With DFT (r2SCAN), we obtain for Cd2ZnS3 (Imm2, orthorhombic) a density-of-states mass of the electrons of 0.17 mₑ, a density-of-states mass of the holes of 1.23 mₑ, an electrons' least distance to the next band, among the states near their edge of 2.58 eV, an electron mass in the lightest direction of 0.17 mₑ, an electron mass in the heaviest direction of 0.18 mₑ and a distance from the electrons' edge to the other spin's of 0.00 eV.